1. B4 Hf1 Lu1 in Pmmm: MVS density of electronic states g(E) within roughly 0.2 eV on either side of the Fermi level 0.175 states/eV per atom